## r-BN, at 6 GPa
rVV10 results
electron band mass: 0.47 m₀

## cesium potassium titanium oxide Cs2K2TiO4 (I-42m, No. 121)
r²SCAN+rVV10 results
electron band mass: 0.58 m₀

## barium calcium telluride Ba2CaTe3 (P-3m1, No. 164)
DFT-PBEsol results
electron band mass: 0.34 m₀

## Li2TiF6 (P-31m)
DFT-PBEsol results
remark: doubtful
electron band mass: 9.06 m₀

## Cd6S2SeTe3 (Cm, No. 8), (001) biaxial strain, ε = -1%
DFT-PBEsol results
remark: doubtful: the gap is so narrow that the bands may be inverted
electron band mass: 0.05 m₀

## half-Heusler TiPtGe (F-43m), +1.2% biaxial strain in the (110) plane
DFT (r2SCAN) results
remark: doubtful
electron band mass: 0.56 m₀

## Ge4Sb2S7 (R-3m, No. 166), under uniaxial strain of -3% in the [1-100] direction
r²SCAN+rVV10 results
remark: doubtful: the gap is so narrow that the bands may be inverted
electron band mass: 0.22 m₀

## strontium titanium fluoride SrTiF5 (C2/c, No. 15)
r²SCAN+U results
electron band mass: 41.00 m₀

## barium strontium rhenium nitride Ba3SrRe2N6 (P-3m1, No. 164)
DFT (r2SCAN) results
electron band mass: 2.10 m₀

## potassium sodium copper bromide KNaCuBr3 (P2_1/m, No. 11)
r²SCAN+rVV10 results
electron band mass: 0.47 m₀

## sodium zinc silicide Na6ZnSi2 (C2/m, No. 12)
DFT (r2SCAN) results
electron band mass: 0.30 m₀

## CdS (Pmmn)
r²SCAN+rVV10 results
electron band mass: 0.19 m₀
expt.: CdS (P63mc): electron mass 0.2 m_e (at Γ)

## UCl3·7H2O (P-1, No. 2)
r²SCAN+rVV10 results
electron band mass: 0.78 m₀

## Na2YWO4(PO4) (Ibca, No. 73)
DFT (r2SCAN) results
electron band mass: 3.70 m₀

## BaSrMg2P2H2 (P3m1, No. 156), 2/2 superlattice
DFT (LDA) results
electron band mass: 0.39 m₀

## Sm(HSeO3)(SeO3)·2H2O (P2_12_12_1, No. 19)
r²SCAN+rVV10 results
electron band mass: 3.60 m₀